When Li1 Mg1 Na1 S2 (P3m1) is calculated with PBEsol, the conventional cell volume (Z = 1) is 96.28 Å³.
When Rb6Hg3PbSn2 (Cmcm) is calculated with r2SCAN+rVV10, the conventional cell volume (48 atoms) is 1864 Å³.
We ran r2SCAN on Tl2MnF6 (F-43m) and found that its conventional cell volume is 616.0 Å³, its number of formula units Z is 4 and its volume per atom is 17.11 Å³.
When SbAlPAs (Pmm2) is calculated with PBE, the conventional cell volume (4 atoms) is 91.93 Å³ and the volume per atom is 22.98 Å³.
We ran HSE06 on Ag2 K1 O4 V1 (I-42m) and found that its conventional cell volume is 253.2 Å³ and its number of formula units Z is 2.
We ran BLYP on NaO (P42/mnm) and found that its conventional cell volume (8 atoms) is 130.7 Å³ and its volume per atom is 16.34 Å³.
When As32 Mg8 Si16 Sn1 Zn7 (I-4) is calculated with r2SCANh, the conventional cell volume is 2904 Å³ and the number of atoms in the cell is 128.
When In3 Ru1 (P4_2/mnm) is calculated with PBEsol, the conventional cell volume (Z = 4) is 352.8 Å³.
When Cd1 F6 Sn1 (P312) is calculated with LDA, the conventional cell volume (8 atoms) is 109.4 Å³ and the volume per atom is 13.68 Å³.
We ran HSE06+D3 on TiBr2Cl (Amm2) and found that its conventional cell volume (16 atoms) is 454.2 Å³ and its volume per atom is 28.39 Å³.
We ran r2SCAN on Ge1 Mg1 N4 Sn1 Zn1 (Pc) and found that its conventional cell volume is 201.3 Å³ and its number of formula units Z is 2.
When Br1 In1 O4 P2 (P4/mmm) is calculated with r2SCAN+D4, the conventional cell volume (8 atoms) is 103.3 Å³.
We ran MACE-MPA-0 (machine-learned potential) on Cd1 N2 Zr1 (R-3m) and found that its conventional cell volume (hexagonal axes) is 159.2 Å³ and its number of formula units Z is 3.
We ran GFN1-xTB (tight binding) on ordered In0.75Ga0.25N (Pm) and found that its conventional cell volume (8 atoms) is 128.9 Å³.
When Co1 Ni5 Pd3 Pt1 (Pmm2) is calculated with HSE06 (remark: doubtful: the cell isn't fully relaxed), the conventional cell volume is 133.0 Å³, the number of formula units Z is 1 and the volume per atom is 13.30 Å³.
When Hg1 Pt2 Ti1 (Fm-3m) is calculated with MACE-MPA-0 (machine-learned potential), the conventional cell volume is 275.9 Å³ and the number of atoms in the cell is 16.
We ran PBE on Sr2ZrTiO6 (I4/m) and found that its conventional cell volume (20 atoms) is 266.5 Å³.
We ran BLYP on Ba1 La1 Pt2 Zn2 (P-3m1) and found that its conventional cell volume is 156.6 Å³ and its number of formula units Z is 1.
We ran PET-OMAD-S (machine-learned potential) on HfSH2 (R3m) and found that its conventional cell volume (hexagonal axes) is 127.3 Å³ and its number of atoms in the cell is 12.
We ran SevenNet-0 (machine-learned potential) on NiCu3 (Pm-3m) and found that its conventional cell volume (Z = 1) is 46.29 Å³.
When As1 Sb2 Sn3 (Immm) is calculated with PBE, the conventional cell volume (12 atoms) is 335.2 Å³.
We ran MACE-MPA-0 (machine-learned potential) on ordered Ba0.5Ca0.5RuO3 (Imm2) and found that its conventional cell volume (20 atoms) is 253.6 Å³.
When NbRe2B (Cmcm) is calculated with r2SCAN, the conventional cell volume is 209.6 Å³ and the number of atoms in the cell is 16.
We ran r2SCAN+rVV10 on Au1 Ce1 Cs1 Te3 (Cmcm) and found that its conventional cell volume (24 atoms) is 848.6 Å³.
When Al3 Ta1 Ti2 (P2/m) is calculated with PBEsol, the conventional cell volume is 95.45 Å³ and the number of atoms in the cell is 6.
When Li1 Os1 Pb1 Ta1 (F-43m) is calculated with SCAN, the conventional cell volume (16 atoms) is 255.6 Å³ and the volume per atom is 15.97 Å³.
We ran PET-MAD-S 1.6 (machine-learned potential) on ordered Mg0.6Zn0.4Se0.4Te0.6 (R3m) and found that its conventional cell volume (hexagonal axes, 30 atoms) is 864.4 Å³.
When As2 Ba1 O6 (P-31m) is calculated with r2SCAN, the conventional cell volume is 122.0 Å³, the number of formula units Z is 1 and the volume per atom is 13.55 Å³.
When In1 Sb1 (P4/nmm) is calculated with LDA, the conventional cell volume is 104.3 Å³ and the number of atoms in the cell is 4.
We ran r2SCAN on Al1 Rh1 Zr1 (P-62m) and found that its conventional cell volume (Z = 3) is 154.4 Å³.
We ran r2SCAN on TaCu (Cmcm) and found that its conventional cell volume is 118.3 Å³ and its number of formula units Z is 4.
We ran PBEsol on C1 Cd1 N2 (C2/m) and found that its conventional cell volume is 104.9 Å³ and its number of atoms in the cell is 8.